Calculations on PbZr₂SnSe₆ in R-3 with r2SCAN, without spin-orbit coupling, averaged at 300 K, over all directions yield a mean hole mass of 1.04 mₑ.

Calculations on PbAs₂O₆ in P-31m with r2SCAN, averaged at 300 K, over all directions yield a mean hole mass of 0.65 mₑ.